{"compound": "SrCo2Al3", "space_group": "P6/mmm", "method": "r²SCAN", "remark": "doubtful", "mean density of states in a window of roughly ±0.2 eV centred on EF [states/eV per atom]": 0.656}
{"compound": "Cr2AlC MAX phase", "method": "WC", "mean density of states in a window of roughly ±0.2 eV centred on EF [states/eV per atom]": 0.814}
{"compound": "YCoC", "space_group": "#131", "method": "GGA-PBEsol", "mean density of states in a window of roughly ±0.2 eV centred on EF [states/eV per atom]": 0.741, "spin polarization near the Fermi level [%]": -29.48, "arithmetic mean of the Voigt and Reuss shear moduli [GPa]": 63.28, "E_Hill [GPa]": 166.6, "elastic modulus C11 [GPa]": 372.1, "elastic modulus C12 [GPa]": 50.69}
{"compound": "MoRu4Co3", "space_group": "#35", "system": "external pressure of 1.5 GPa", "method": "TASK", "remark": "doubtful", "mean density of states in a window of roughly ±0.2 eV centred on EF [states/eV per atom]": 0.933, "spin polarization near the Fermi level [%]": -9.53, "largest local magnetic moment (spin contribution) [μB]": 1.663}